Calculated properties

- PCl5 (P21/c): r2SCAN+D3(BJ) mean distance from the P site to its 6 nearest neighbours 2.411 Å